{"formula": "Cs2Ac2ZrSe6", "sg": "C2/m", "case": "Zr vacancy, in the growth that favours it most", "xc": "r2SCAN+rVV10 with HSE06 band edges", "remark": "further charges may be stable", "formation energy E_f of the defect with charge -2 for a Fermi level at the top of the valence band [eV]": 6.57, "formation energy E_f of the defect with charge -3 for a Fermi level at the top of the valence band [eV]": 7.97, "formation energy E_f of the defect with charge -4 for a Fermi level at the top of the valence band [eV]": 9.73}